First-principles data

When Rb3KPo2 in P-4m2 is calculated with r²SCAN+SOC, the r2SCAN E<sub>g</sub> w/ SOC is 1.36 eV. We ran r²SCAN+SOC on K2CeSb2S6 in C2/m and found that its r2SCAN E<sub>g</sub> w/ SOC is 0.54 eV. When C4H4O3N2 in P-1 is calculated with r²SCAN+SOC, the r2SCAN E<sub>g</sub> w/ SOC is 2.81 eV. We ran r²SCAN+SOC on C<sub>8</sub>H<sub>20</sub>N<sub>6</sub>O<sub>4</sub>S<sub>2</sub> in P-1 and found that its r2SCAN E<sub>g</sub> w/ SOC is 3.32 eV.